With r²SCAN+rVV10, we obtain for water in C222$_1$, No. 20 a convex hull distance ΔE$_{hull}$ of 57 meV/atom, an atomization energy per atom of 3.52 eV atom⁻¹ and a theoretical density of 1.17 g cm⁻³. Experiment gives H2O (hexagonal, P63/mmc) a cohesive energy of 3.3365 eV per atom (0 K). Experiment gives H2O (ice Ih (hexagonal), P63/mmc) a density of 0.92 g/cm³.
With r²SCAN+rVV10, we obtain for Cs$_2$VSeS$_2$ in C2/m, No. 12 a convex hull distance ΔE$_{hull}$ of 6 meV/atom, an atomization energy per atom of 3.95 eV atom⁻¹ and a theoretical density of 3.75 g cm⁻³.
Calculations on C$_6$H$_8$N$_2$O in P2$_1$/c, No. 14 with r²SCAN+rVV10 yield a convex hull distance ΔE$_{hull}$ of 162 meV/atom, an atomization energy per atom of 4.75 eV atom⁻¹ and a theoretical density of 1.39 g cm⁻³.
With r2SCAN, we obtain for Ba$_3$Zn$_2$ in P4/mbm, No. 127 a convex hull distance ΔE$_{hull}$ of 48 meV/atom, an atomization energy per atom of 1.93 eV atom⁻¹ and a theoretical density of 4.50 g cm⁻³.
Calculations on RbHg$_2$VBr$_8$ in P$\bar{1}$, No. 2 with r²SCAN+rVV10 yield a convex hull distance ΔE$_{hull}$ of 42 meV/atom, an atomization energy per atom of 2.56 eV atom⁻¹, a theoretical density of 5.15 g cm⁻³ and a formation energy with SOC of -0.962 eV atom⁻¹.
With r2SCAN, we obtain for KNaSb$_2$O$_4$ in C2, No. 5 a convex hull distance ΔE$_{hull}$ of 20 meV/atom, an atomization energy per atom of 3.92 eV atom⁻¹, a theoretical density of 4.21 g cm⁻³ and a formation energy with SOC of -1.613 eV atom⁻¹.
Calculations on C$_{10}$H$_8$N$_6$ in P2$_1$, No. 4 with r²SCAN+rVV10 yield a convex hull distance ΔE$_{hull}$ of 249 meV/atom, an atomization energy per atom of 5.12 eV atom⁻¹ and a theoretical density of 1.58 g cm⁻³.
Calculations on Mg$_2$CdBr$_6$·12H$_2$O in R$\bar{3}$, No. 148 with r²SCAN+rVV10 yield a convex hull distance ΔE$_{hull}$ of 0.0 meV/atom, an atomization energy per atom of 3.52 eV atom⁻¹ and a theoretical density of 2.65 g cm⁻³.
With r2SCAN, we obtain for Ca2V2O7 in P-1 a convex hull distance ΔE$_{hull}$ of 0.0 meV/atom, an atomization energy per atom of 6.05 eV atom⁻¹ and a theoretical density of 3.38 g cm⁻³.
With r²SCAN+rVV10, we obtain for SrSe3 in P-421m a convex hull distance ΔE$_{hull}$ of 32 meV/atom, an atomization energy per atom of 3.67 eV atom⁻¹ and a theoretical density of 5.26 g cm⁻³.
Calculations on AgCdAlF$_6$ in P$\bar{3}$1c, No. 163 with r2SCAN yield a convex hull distance ΔE$_{hull}$ of 51 meV/atom, an atomization energy per atom of 4.19 eV atom⁻¹ and a theoretical density of 4.82 g cm⁻³.
Calculations on Ba$_2$YCu$_2$CoO$_7$ in Pmmm, No. 47 with r²SCAN+U yield a convex hull distance ΔE$_{hull}$ of 24 meV/atom and a theoretical density of 6.30 g cm⁻³.
Calculations on C$_5$H$_5$NOS in Pna2$_1$, No. 33 with r²SCAN+rVV10 yield a convex hull distance ΔE$_{hull}$ of 255 meV/atom, an atomization energy per atom of 4.81 eV atom⁻¹ and a theoretical density of 1.59 g cm⁻³.
Calculations on Na$_2$LiAuSe$_2$ in Ibam, No. 72 with r2SCAN yield a convex hull distance ΔE$_{hull}$ of 24 meV/atom, an atomization energy per atom of 3.07 eV atom⁻¹, a theoretical density of 4.80 g cm⁻³ and a formation energy with SOC of -1.026 eV atom⁻¹.
Calculations on C$_{15}$H$_{12}$FN$_3$O in P2$_1$, No. 4 with r²SCAN+rVV10 yield a convex hull distance ΔE$_{hull}$ of 280 meV/atom, an atomization energy per atom of 5.15 eV atom⁻¹ and a theoretical density of 1.49 g cm⁻³.
Calculations on Cd$_2$PuO$_5$ in Cmcm, No. 63 with r²SCAN+U yield a convex hull distance ΔE$_{hull}$ of 131 meV/atom and a theoretical density of 7.21 g cm⁻³.
Calculations on La$_3$CrTi$_3$O$_{12}$ in P1, No. 1 with r²SCAN+U yield a convex hull distance ΔE$_{hull}$ of 38 meV/atom and a theoretical density of 5.71 g cm⁻³.
With r²SCAN+U, we obtain for TiVF6 in R-3 a convex hull distance ΔE$_{hull}$ of 0.0 meV/atom and a theoretical density of 3.19 g cm⁻³.
With r2SCAN, we obtain for CsZnBe$_3$F$_9$ in P$\bar{6}$c2, No. 188 a convex hull distance ΔE$_{hull}$ of 0.0 meV/atom, an atomization energy per atom of 4.81 eV atom⁻¹ and a theoretical density of 3.36 g cm⁻³.
With r²SCAN+rVV10, we obtain for Rb$_2$CuSbCl$_6$ in Fm$\bar{3}$m, No. 225 a convex hull distance ΔE$_{hull}$ of 19 meV/atom, an atomization energy per atom of 3.16 eV atom⁻¹, a theoretical density of 3.54 g cm⁻³ and a formation energy with SOC of -1.506 eV atom⁻¹.
Calculations on Ca$_2$ZnBi$_2$ in Cmc2$_1$, No. 36 with r²SCAN+rVV10 yield a convex hull distance ΔE$_{hull}$ of 8 meV/atom, an atomization energy per atom of 3.03 eV atom⁻¹, a theoretical density of 6.42 g cm⁻³ and a formation energy with SOC of -0.765 eV atom⁻¹.
With r²SCAN+rVV10, we obtain for AgCu$_2$NbSe$_4$ in P$\bar{4}$2m, No. 111 a convex hull distance ΔE$_{hull}$ of 0.0 meV/atom, an atomization energy per atom of 4.17 eV atom⁻¹ and a theoretical density of 5.55 g cm⁻³.
Calculations on Na$_2$BaU$_2$O$_7$ in I4/mmm, No. 139 with r²SCAN+U yield a convex hull distance ΔE$_{hull}$ of 4 meV/atom and a theoretical density of 6.71 g cm⁻³.
Calculations on Ag2FeInO4 in P-3m1 with r²SCAN+U yield a convex hull distance ΔE$_{hull}$ of 28 meV/atom and a theoretical density of 6.86 g cm⁻³.
With r²SCAN+U, we obtain for Na$_2$FeRhO$_4$ in P2/m, No. 10 a convex hull distance ΔE$_{hull}$ of 0.0 meV/atom and a theoretical density of 5.24 g cm⁻³.
Calculations on Ba$_2$TiO$_3$F in P4/nmm, No. 129 with r²SCAN+U yield a convex hull distance ΔE$_{hull}$ of 38 meV/atom and a theoretical density of 5.71 g cm⁻³.
With r²SCAN+rVV10, we obtain for Cs2PdBr4Cl2 in I4/mmm a convex hull distance ΔE$_{hull}$ of 3 meV/atom, an atomization energy per atom of 2.92 eV atom⁻¹ and a theoretical density of 4.47 g cm⁻³.
Calculations on C$_{12}$H$_{14}$N$_4$O$_8$P$_2$ in P$\bar{1}$, No. 2 with r²SCAN+rVV10 yield a convex hull distance ΔE$_{hull}$ of 218 meV/atom, an atomization energy per atom of 4.95 eV atom⁻¹ and a theoretical density of 1.68 g cm⁻³.
Calculations on RbNaPdF6 in P312 with r2SCAN yield a convex hull distance ΔE$_{hull}$ of 24 meV/atom, an atomization energy per atom of 3.52 eV atom⁻¹ and a theoretical density of 3.35 g cm⁻³.
Calculations on Co$_2$Te$_3$O$_7$(SeO$_3$) in Pnma, No. 62 with r²SCAN+U yield a convex hull distance ΔE$_{hull}$ of 0.0 meV/atom, a theoretical density of 5.30 g cm⁻³ and a formation energy with SOC of -1.173 eV atom⁻¹.
With r²SCAN+rVV10, we obtain for K2LaCeTe4 in P2/m a convex hull distance ΔE$_{hull}$ of 0.0 meV/atom, an atomization energy per atom of 4.26 eV atom⁻¹, a theoretical density of 4.73 g cm⁻³ and a formation energy with SOC of -1.699 eV atom⁻¹.
Calculations on LuMnF$_5$ in C2/c, No. 15 with r²SCAN+U yield a convex hull distance ΔE$_{hull}$ of 108 meV/atom and a theoretical density of 4.95 g cm⁻³.